compound & space group & system & theory & remark & result \\
\hline
monoclinic As1 Sb2 Se3 Y6 & C2/m & - & r2SCAN+rVV10 & - & states at the Fermi level per eV per atom of its element (Y 4d) 0.55; states at the Fermi level per eV per atom of its element (Sb 5s) 0.004; states at the Fermi level per eV per atom of its element (Sb 5p) 0.10; states at the Fermi level per eV per atom of its element (As 4s) 0.003; states at the Fermi level per eV per atom of its element (As 4p) 0.055; states at the Fermi level per eV per atom of its element (Se 4p) 0.067 \\
triclinic Al1 O3 V1 & P1 & - & r2SCAN+U & - & distance to the next valence band of its spin 0.36 eV; distance to the valence top of the other spin 0.16 eV \\
Ca4As2BrI & R-3m & - & DFT-r2SCAN & without LO-TO splitting & top optical phonon 238 cm-1 \\
orthorhombic Al1 Ba1 Ga1 Se4 & Ama2 & +3% uniaxial strain along [001] & DFT-PBEsol & - & theoretical band gap 2.25 eV \\
monoclinic Bi1 Lu3 O3 & C2/m & - & MACE-MPA-0 (machine-learned potential) & doubtful: it relaxed to a cell whose proportions differ from the given one's by over 8% & shear modulus (Hill average) 36.21 GPa; Young's modulus (Hill average) 95.87 GPa; highest zone-centre vibration of the computed cell 468.8 cm⁻¹; Poisson's ratio (Hill average) 0.324; longitudinal speed of sound in a polycrystal 3.675 km/s; transverse speed of sound in a polycrystal 1.876 km/s \\
monoclinic Ba1 La2 Se6 Sr1 & Cm & - & DFT-r2SCAN & without LO-TO splitting & top optical phonon 208 cm-1 \\
cubic Li2 Mg1 Si1 & P$\bar{4}$3m & electrons in the conduction band & HSE06 + spin-orbit coupling & - & Seebeck coefficient at 600 K (doping 1e+18 per cm³) -76 μV/K; Seebeck coefficient at 600 K (doping 1e+19 per cm³) -368 μV/K; Seebeck coefficient at 600 K (doping 1e+20 per cm³) -197 μV/K; Seebeck coefficient at 600 K (doping 1e+21 per cm³) -61 μV/K \\
non-crystalline (In$_2$O$_3$)$_{0.344}$(Ga$_2$O$_3$)$_{0.219}$(ZnO)$_{0.438}$ & - & - & r2SCAN+rVV10 & a learned potential made the glass & electronic dielectric constant 4.21; static dielectric constant 14.4 \\
orthorhombic Br1 O2 Rb5 & Cmcm & - & r2SCAN+rVV10 & - & energy above hull 55 meV/atom; cohesive energy 2.71 eV/atom; density 3.60 g/cm³ \\
monoclinic Cd4 Hg1 Se1 Te4 & Cm & - & HLE16 & - & mean electron mass 0.12 m_e \\
tetragonal Ge1 K1 Na1 O5 Ti1 & P4/nmm & - & DFT-HSE06 & - & theoretical least direct gap 5.32 eV; theoretical band gap with spin-orbit coupling 5.20 eV \\
orthorhombic Al1 K2 Li1 P2 & Ibam & thulium-on-lithium substitution ($\mathrm{Tm_{Li}}$) & r2SCAN with HSE06 band edges & 4f levels left out & transition level above valence band (+2/+1) 1.62 eV; transition level below conduction band (+2/+1) 1.03 eV; transition level above valence band (+1/0) 2.35 eV; transition level below conduction band (+1/0) 0.29 eV \\
KAs2 & C2/m & - & r2SCAN+rVV10 & - & bulk over shear modulus 1.90; longitudinal sound speed 3.53 km/s; transverse sound speed 1.96 km/s; mean sound speed 2.19 km/s; Debye temperature 213 K; minimum lattice thermal conductivity 0.45 W/(m K) \\
tetragonal Cr1 Pt1 Rh1 V1 & I$\bar{4}$m2 & - & DFT-r2SCAN & - & electrons per atom (filled shells, Pt 5d) 8.8; band centre from the Fermi level (filled shells, Pt 5d) -4.14 eV \\
tetragonal Cu1 Ta1 Zr1 & P4/nmm & - & DFT-r2SCAN & - & states at the Fermi level per eV per atom of its element (Zr 4d) 1.03; states at the Fermi level per eV per atom of its element (Ta 5d) 0.97; states at the Fermi level per eV per atom of its element (Cu 3d) 0.087 \\
SrLaSi3 & Cmcm & - & DFT-r2SCAN & - & density of states within about 0.4 eV of the Fermi level 0.513 states/eV per atom \\